With r2SCAN with HSE06 band edges, we obtain for a potassium-on-sodium antisite in triclinic KNa$_{2}$P$_{3}$O$_{9}$ (P-1, #2) (site 2i at 0.29 0.22 0.49, in the growth that favours it most) a formation energy with Fermi level at valence band top (charge 0) of 0.32 eV.
Calculations on TiNiIrPt (Pmmm) with r²SCAN yield a permittivity at 633 nm (ε1) of 19 and a permittivity at 633 nm (ε2) of 50.
With r²SCAN, we obtain for tetragonal MgPdPt$_{2}$B (P4/mmm, #123) a resistivity times mean free path along worst axis of 14.7 ×10⁻¹⁶ Ω m².
Calculations on rhombohedral Sr$_{2}$Mg$_{2}$Al$_{15}$ (R-3m, #166) with r²SCAN yield a volume of 19.4 Å³/atom.